First-principles data

Within DFT-r2SCAN, MgInAs (0 1 2) (P2_1/m) is found to have a surface ionization energy of 4.14 eV. Within DFT-HSE06, KAlTe2 (1 1 0) (I4/mcm) (outermost layer half a plane of K, subsurface Te, from the bulk band edges) is found to have a surface ionization energy of 3.66 eV. stillwellite-type BaBAsO5 (10-10) was studied in DFT-r2SCAN, where its surface ionization energy equals 7.01 eV. Within DFT-r2SCAN, hexagonal yttrium sesquioxide (0001) (P-3m1) (outermost layer O, subsurface Y, from the bulk band edges) is found to have a surface ionization energy of 6.44 eV. Within DFT-HSE06, Sr2BN2Cl (1 0 0) (Pnma) (outermost layer Cl, subsurface Sr, from the bulk band edges) is found to have a surface ionization energy of 4.73 eV. Within GAM, a 2D slab of In8Te5SeS2 (remark: doubtful) is found to have an ionization energy of 5.60 eV. Within r²SCAN+U, a (1 0 0)-oriented surface of Sr2NiWO6 (strontium nickel tungstate) (I4/m) (outermost layer O, subsurface O, from the bulk band edges) is found to have a surface ionization energy of 6.47 eV. Ca3InN3 (0001) (P6_3/m) (5.0 Å film) was studied in DFT-PBEsol, where its surface ionization energy equals 4.03 eV. BaErCuS3 (1 3 0) (Cmcm) was studied in r²SCAN+rVV10 (remark: 4f levels left out), where its surface ionization energy equals 4.05 eV. BaAs2O6 (0 2 1) (C2/c) was studied in DFT-r2SCAN, where its surface ionization energy equals 7.21 eV. SrCu2S2 (1 0 0) (Pnma) (outermost layer S, subsurface 2 Sr, from the bulk band edges) was studied in DFT-HSE06, where its surface ionization energy equals 4.16 eV. Within DFT-r2SCAN, half-Heusler TbNiSb (1 1 1) (F-43m) (outermost layer Sb, subsurface Ni, from the bulk band edges) (remark: 4f levels left out) is found to have a surface ionization energy of 5.11 eV. delafossite SmCuO2 (11-20) (outermost layer SmCuO2, subsurface SmCuO2, from the bulk band edges) was studied in DFT-r2SCAN (remark: 4f levels left out), where its surface ionization energy equals 4.18 eV. Within DFT-r2SCAN, beta-NaCaAlF6 (10-10) (outermost layer F, subsurface F, F and Na, from the bulk band edges) is found to have a surface ionization energy of 9.95 eV. Within DFT-HSE06, the (11-20) surface of RbNiCl3 (P63/mmc) (ending in Cl over RbNiCl, from the bulk band edges) is found to have a surface ionization energy of 7.81 eV. Within DFT-r2SCAN, paraelectric lithium metaniobate (01-18) (R-3c) is found to have a surface ionization energy of 7.35 eV. Within DFT-r2SCAN, Ag2HgGeSSe3 (0 1 0) (Cm) (12.4 Å film) is found to have a surface ionization energy of 6.04 eV. Within DFT-r2SCAN, Ca2AlSbO6 (0 0 1) (P2_1/c) (outermost layer Ca2O2, subsurface 2 O, from the bulk band edges) is found to have a surface ionization energy of 4.82 eV. Within DFT-HSE06, HgGeSe (0 1 0) (Pmn2_1) (outermost layer Hg, subsurface Hg, from the bulk band edges) is found to have a surface ionization energy of 4.81 eV. Within DFT-r2SCAN, BaPdWO6 (0001) (P312) (outermost layer half a plane of Ba, subsurface 3 O, from the bulk band edges) is found to have a surface ionization energy of 3.79 eV. Within DFT-HSE06, a (1 0 0)-oriented surface of mullite-type PbAlO(BO3) (outermost layer O (out of 3 O), subsurface B, 2 O (out of 3 O) and O, from the bulk band edges) is found to have a surface ionization energy of 7.63 eV. Within r²SCAN+U, monoclinic strontium cobalt tungstate (1 0 -1) (outermost layer O, subsurface O and O, from the bulk band edges) is found to have a surface ionization energy of 5.94 eV. Sr2GaWO6 (1 0 0) (P2_1/c) (outermost layer half a plane of Ga, subsurface O, from the bulk band edges) was studied in DFT-HSE06, where its surface ionization energy equals 3.70 eV. Within DFT-HSE06, Sr3CaGe2 (0 1 1) (Ibam) (outermost layer Ge, subsurface Sr, from the bulk band edges) is found to have a surface ionization energy of 3.59 eV.